Task: estimate the r2SCAN result for Ca$_2$Ir$_3$PdSn$_4$ in No. 115.
Answer: energy above hull 40 meV/atom, cohesive energy 4.81 eV/atom, states at Fermi level 0.65 per eV per atom, unenhanced Sommerfeld coefficient 15.4 mJ/(mol K²), density 9.48 g/cm³ and formation energy with spin-orbit coupling -0.529 eV/atom

Task: estimate the r²SCAN+rVV10 result for NbOsTe$_4$ in No. 31.
Answer: energy above hull 20 meV/atom, cohesive energy 4.56 eV/atom, states at Fermi level 0.38 per eV per atom, unenhanced Sommerfeld coefficient 5.40 mJ/(mol K²), density 8.42 g/cm³ and formation energy with spin-orbit coupling -0.323 eV/atom

Task: estimate the r2SCAN result for V5Zn in Cmmm.
Answer: energy above hull 10 meV/atom, cohesive energy 4.16 eV/atom, states at Fermi level 0.80 per eV per atom, unenhanced Sommerfeld coefficient 11.28 mJ/(mol K²) and density 6.46 g/cm³

Task: estimate the r2SCAN result for Y$_2$MgSn in No. 123.
Answer: energy above hull 109 meV/atom, cohesive energy 3.80 eV/atom, states at Fermi level 0.56 per eV per atom, unenhanced Sommerfeld coefficient 5.28 mJ/(mol K²), density 5.04 g/cm³ and formation energy with spin-orbit coupling -0.502 eV/atom

Task: estimate the r2SCAN result for Ti3Sn in Pm-3n.
Answer: lowest optical phonon at the zone centre (negative if imaginary) 95.09 cm⁻¹, mean linear thermal expansion coefficient at 300 K 9.312 10⁻⁶/K, mean Grüneisen parameter at 300 K 1.500, heat capacity at constant pressure at 300 K 99.12 J/(mol K) and entropy at 298.15 K 129.92 J/(mol K)

Q: What does r2SCAN give for W$_3$Al$_4$ in No. 139?
A: The energy above hull is 113 meV/atom, the cohesive energy is 5.52 eV/atom, the states at Fermi level is 0.57 per eV per atom, the unenhanced Sommerfeld coefficient is 9.38 mJ/(mol K²), the density is 10.24 g/cm³ and the formation energy with spin-orbit coupling is -0.037 eV/atom.

Task: estimate the PBEsol+DMFT result for TaTiNb$_4$Ge$_4$ in No. 83 (+2.25% biaxial strain in (110), no Poisson relaxation).
Answer: electronic heat capacity coefficient γ 15.80 mJ/(mol K²)

Task: estimate the r2SCAN result for Sc$_5$SbSe$_5$ in No. 12.
Answer: energy above hull 38 meV/atom, cohesive energy 4.97 eV/atom, states at Fermi level 0.37 per eV per atom, unenhanced Sommerfeld coefficient 9.7 mJ/(mol K²), density 4.87 g/cm³ and formation energy with spin-orbit coupling -1.761 eV/atom

Q: What does r²SCAN+rVV10 give for ordered CdTe$_{0.5}$Se$_{0.5}$ in No. 122?
A: The vibrational entropy (50 K) is 19.4 J/(mol K), the vibrational entropy (100 K) is 41.6 J/(mol K), the vibrational entropy (200 K) is 71.8 J/(mol K), the vibrational entropy (298 K) is 90.8 J/(mol K), the vibrational entropy (600 K) is 125.2 J/(mol K) and the vibrational entropy (1000 K) is 150.4 J/(mol K).

Task: estimate the r²SCAN+rVV10 result for La$_6$Bi$_3$Te$_2$Se in No. 12.
Answer: energy above hull 22 meV/atom, cohesive energy 5.04 eV/atom, states at Fermi level 0.45 per eV per atom, unenhanced Sommerfeld coefficient 12.6 mJ/(mol K²), density 7.28 g/cm³ and formation energy with spin-orbit coupling -1.635 eV/atom

Task: estimate the r2SCAN result for WRu$_3$ in No. 59.
Answer: vibrational entropy (50 K) 8.0 J/(mol K), vibrational entropy (100 K) 36.8 J/(mol K), vibrational entropy (200 K) 89.6 J/(mol K), vibrational entropy (298 K) 126.0 J/(mol K), vibrational entropy (600 K) 193.6 J/(mol K) and vibrational entropy (1000 K) 244.0 J/(mol K)

Task: estimate the r2SCAN result for Al$_2$SiSe in No. 122.
Answer: vibrational entropy (50 K) 8.4 J/(mol K), vibrational entropy (100 K) 30.4 J/(mol K), vibrational entropy (200 K) 72.4 J/(mol K), vibrational entropy (298 K) 105.2 J/(mol K), vibrational entropy (600 K) 169.6 J/(mol K) and vibrational entropy (1000 K) 219.2 J/(mol K)

Task: estimate the PBEsol+DMFT at 600 K with a fixed double counting result for La12CoNi6 in Im-3 (double counting: fixed, bands: pbesol, kelvin: 600).
Answer: magnetic ions' share of the states at the poorer edge of the gap by DMFT, taken as 0 if there is no gap or a wide band sets it 0.00 % and electronic heat capacity coefficient by DMFT 99 mJ/(mol K²)

Q: What does r2SCAN give for Cu$_3$Sn in which palladium replaces 6 of 30 copper atoms?
A: The volume change on forming from the elements is -9.72 %, the heat of formation is -0.127 eV/atom and the energy above competing phases is 0.056 eV/atom.

Q: What does r²SCAN+rVV10 give for Y8GaP3Te4 in R-3m?
A: The energy above hull is 23 meV/atom, the cohesive energy is 5.31 eV/atom, the states at Fermi level is 0.31 per eV per atom, the unenhanced Sommerfeld coefficient is 11.7 mJ/(mol K²), the density is 5.49 g/cm³ and the formation energy with spin-orbit coupling is -1.653 eV/atom.

Task: estimate the r²SCAN, quasi-harmonic to first order, at constant pressure, with the electrons' part, if any result for Cu$_{13}$Al$_3$ in No. 38.
Answer: heat capacity at constant pressure at 300 K by r2SCAN 386 J/(mol K)

Task: estimate the PBEsol+DMFT result for Z-phase NbCrN.
Answer: electronic heat capacity coefficient γ 3.042 mJ/(mol K²)

Q: What does r2SCAN give for BaPdMoO$_6$ in No. 149?
A: The vibrational entropy (50 K) is 22.5 J/(mol K), the vibrational entropy (100 K) is 61.2 J/(mol K), the vibrational entropy (200 K) is 134.1 J/(mol K), the vibrational entropy (298 K) is 196.2 J/(mol K), the vibrational entropy (600 K) is 331.2 J/(mol K) and the vibrational entropy (1000 K) is 440.1 J/(mol K).

Q: What does r2SCAN give for NaNbS6 in Cc?
A: The vibrational entropy (50 K) is 24.8 J/(mol K), the vibrational entropy (100 K) is 72.0 J/(mol K), the vibrational entropy (200 K) is 160.8 J/(mol K), the vibrational entropy (298 K) is 227.2 J/(mol K), the vibrational entropy (600 K) is 357.6 J/(mol K) and the vibrational entropy (1000 K) is 457.6 J/(mol K).

Q: What does PBEsol+DMFT give for Nb$_2$Ta$_2$Co$_6$AgIr in No. 160 (periodic 1/1 multilayer)?
A: The electronic heat capacity coefficient γ is 62.10 mJ/(mol K²).

Task: estimate the r2SCAN result for Y2Cu7 in R-3m.
Answer: energy above hull 24 meV/atom, cohesive energy 4.13 eV/atom, states at Fermi level 0.62 per eV per atom, unenhanced Sommerfeld coefficient 13.23 mJ/(mol K²) and density 7.54 g/cm³

Q: What does r²SCAN+rVV10 give for Au$_3$Sn$_2$Te$_2$ in No. 12?
A: The energy above hull is 138 meV/atom, the cohesive energy is 3.37 eV/atom, the states at Fermi level is 0.35 per eV per atom, the unenhanced Sommerfeld coefficient is 5.81 mJ/(mol K²), the density is 10.18 g/cm³ and the formation energy with spin-orbit coupling is -0.027 eV/atom.

Task: estimate the r²SCAN+rVV10 result for CuTa$_2$S$_6$ in No. 12.
Answer: energy above hull 70 meV/atom, cohesive energy 5.23 eV/atom, states at Fermi level 0.37 per eV per atom, unenhanced Sommerfeld coefficient 7.83 mJ/(mol K²), density 5.87 g/cm³ and formation energy with spin-orbit coupling -0.864 eV/atom

Task: estimate the r2SCAN result for Ti$_2$NbAuC in No. 123.
Answer: energy above hull 75 meV/atom, cohesive energy 5.93 eV/atom, states at Fermi level 0.77 per eV per atom, unenhanced Sommerfeld coefficient 9.05 mJ/(mol K²), density 8.85 g/cm³ and formation energy with spin-orbit coupling -0.579 eV/atom

Q: What does PBEsol+DMFT give for Co$_{15}$AgSn$_4$ in No. 123?
A: The electronic heat capacity coefficient γ is 370.0 mJ/(mol K²).

Q: What does r²SCAN+rVV10 give for AgScTe$_2$ in No. 164?
A: The isochoric heat capacity (50 K) is 51.2 J/(mol K), the isochoric heat capacity (100 K) is 79.6 J/(mol K), the isochoric heat capacity (200 K) is 93.6 J/(mol K), the isochoric heat capacity (298 K) is 96.8 J/(mol K), the isochoric heat capacity (600 K) is 99.2 J/(mol K) and the isochoric heat capacity (1000 K) is 99.6 J/(mol K).

Task: estimate the r2SCAN result for Y$_8$SiAs$_4$S$_3$ in No. 166.
Answer: energy above hull 11 meV/atom, cohesive energy 5.53 eV/atom, states at Fermi level 0.22 per eV per atom, unenhanced Sommerfeld coefficient 8.2 mJ/(mol K²) and density 5.01 g/cm³

Q: What does r²SCAN+rVV10 give for orthorhombic SiP$_2$ in No. 55?
A: The vibrational entropy (50 K) is 3.9 J/(mol K), the vibrational entropy (100 K) is 14.7 J/(mol K), the vibrational entropy (200 K) is 40.2 J/(mol K), the vibrational entropy (298 K) is 62.1 J/(mol K), the vibrational entropy (600 K) is 108.9 J/(mol K) and the vibrational entropy (1000 K) is 145.8 J/(mol K).

Task: estimate the r2SCAN result for Ni$_{14}$RhAu in No. 38.
Answer: energy above hull 75 meV/atom, cohesive energy 4.55 eV/atom, states at Fermi level 0.95 per eV per atom, unenhanced Sommerfeld coefficient 35.7 mJ/(mol K²), density 10.26 g/cm³ and formation energy with spin-orbit coupling 0.068 eV/atom

Task: estimate the r2SCAN result for Mn3Ni20P6 in Fm-3m.
Answer: energy above hull 0.0 meV/atom, cohesive energy 4.68 eV/atom, states at Fermi level 0.23 per eV per atom, unenhanced Sommerfeld coefficient 15.7 mJ/(mol K²) and density 7.70 g/cm³

Q: What does r2SCAN give for SrAu6Ga4 in P-6m2?
A: The energy above hull is 22 meV/atom, the cohesive energy is 3.45 eV/atom, the states at Fermi level is 0.30 per eV per atom, the unenhanced Sommerfeld coefficient is 7.7 mJ/(mol K²), the density is 12.38 g/cm³ and the formation energy with spin-orbit coupling is -0.389 eV/atom.

Task: estimate the PBEsol+DMFT result for NiSnP in F-43m.
Answer: electronic heat capacity coefficient γ 5.172 mJ/(mol K²)